DFT results

## hexagonal sodium phosphide, valence-band holes
HSE06+SOC results
maximum power factor divided by relaxation time at room temperature: 17 ×10¹⁰ W/(m K² s)
maximum power factor divided by relaxation time at 600 K: 46 ×10¹⁰ W/(m K² s)
maximum power factor divided by relaxation time at 900 K: 67 ×10¹⁰ W/(m K² s)